Compound, Space group, Theory, Remark, Result
rhombohedral Al₄BP₅, No. 160, r²SCAN, -, "cell volume V (hexagonal axes, 30 atoms) 565.7 Å³"
LaTh2FeSb6, C222, r²SCAN, -, cell volume V (Z = 4) 1138 Å³
monoclinic AsS₂, No. 5, HSE06+D3, -, cell volume V 596.4 Å³; number of atoms in the cell 24
rhombohedral GdRh₂Si, No. 166, r²SCAN, -, "cell volume V (hexagonal axes, 36 atoms) 600.5 Å³"
cubic FrUSe₃, No. 221, r2SCAN+rVV10, -, cell volume V 163.8 Å³; number of atoms in the cell 5; volume per atom 32.76 Å³
tetragonal TaZnAl₂, No. 119, r²SCAN, -, cell volume V 123.8 Å³; number of formula units Z 2; volume per atom 15.47 Å³
rhombohedral Mg₄ZnSe₅, No. 160, BLYP, -, cell volume V (hexagonal axes) 816.3 Å³; number of formula units Z 3
SrLaCuTe3, Pnma, r2SCAN+rVV10, -, cell volume V 758.2 Å³; number of atoms in the cell 24; volume per atom 31.59 Å³
Sc2Co2Ni15, P63/mmc, r²SCAN, -, cell volume V 448.8 Å³; number of formula units Z 2
rhombohedral Zn₂SSe, No. 160, Stillinger-Weber (force field), -, "cell volume V (hexagonal axes, 12 atoms) 257.1 Å³"
cubic K₂TaCl₆, No. 225, PBEsol, -, cell volume V (36 atoms) 925.6 Å³; volume per atom 25.71 Å³
triclinic LaCuW₂O₈, No. 2, r²SCAN, -, cell volume V (Z = 2) 326.4 Å³; volume per atom 13.60 Å³
hexagonal CaPt₅, No. 191, PBEsol, -, cell volume V (6 atoms) 107.0 Å³; volume per atom 17.83 Å³
Ba2Sr2Pt, C2/m, r2SCAN+rVV10, -, cell volume V (20 atoms) 985.6 Å³; volume per atom 49.28 Å³
orthorhombic ScMn₂O₅, No. 63, PBE+U, -, cell volume V 385.0 Å³; number of formula units Z 4
hexagonal Hf₃TaB₈, No. 191, PET-OMAD-S (machine-learned potential), -, cell volume V 114.3 Å³; number of formula units Z 1
triclinic ZnIn₃AsSe₄, No. 1, r2SCAN+rVV10, -, cell volume V 245.5 Å³; number of formula units Z 1
orthorhombic Sm₂ReBC, No. 62, r²SCAN, -, cell volume V 370.4 Å³; number of atoms in the cell 20
orthorhombic Ca₃Pd₃Zn₂, No. 63, r²SCAN, -, cell volume V 673.9 Å³; number of atoms in the cell 32
orthorhombic Bi₆Cu₃S₁₀I, No. 62, B3LYP, it relaxed far from the starting structure, cell volume V (Z = 4) 2129 Å³
Heusler Co₂MnGa, -, r²SCAN, -, cell volume V 183.0 Å³; number of atoms in the cell 16; volume per atom 11.44 Å³
NaNbO2, P63/mmc, LDA, -, cell volume V 84.88 Å³; number of formula units Z 2
triclinic Pd₄BiSb₁₂, No. 1, r²SCAN, -, cell volume V (Z = 1) 434.2 Å³
AlB2-type NbB₂, -, HSE06, -, cell volume V 27.26 Å³; number of atoms in the cell 3; volume per atom 9.087 Å³
rhombohedral Sr₂AgO₂Cl, No. 166, PBEsol, -, cell volume V (hexagonal axes) 390.8 Å³; number of formula units Z 3; volume per atom 21.71 Å³
orthorhombic B₈N₇Sb, No. 42, GFN1-xTB (tight binding), -, cell volume V (64 atoms) 652.6 Å³
rhombohedral AcCrS₃, No. 167, r2SCAN+rVV10, -, cell volume V (hexagonal axes) 628.8 Å³; number of formula units Z 6; volume per atom 20.96 Å³
hexagonal Ta₂CoAl₃, No. 194, PET-OMat-S (machine-learned potential), -, cell volume V (Z = 2) 176.9 Å³
orthorhombic Li₂CoCl₄, No. 65, PET-OMat-S (machine-learned potential), -, cell volume V 271.7 Å³; number of formula units Z 2
monoclinic Ga₃AlAsSb₃, No. 8, PBEsol, -, cell volume V 434.1 Å³; number of formula units Z 2
rhombohedral Ta₂Mo₅, No. 166, EAM (force field), -, cell volume V (hexagonal axes) 340.4 Å³; number of formula units Z 3; volume per atom 16.21 Å³
orthorhombic PbB₄O₇, No. 31, LDA, -, cell volume V (24 atoms) 199.0 Å³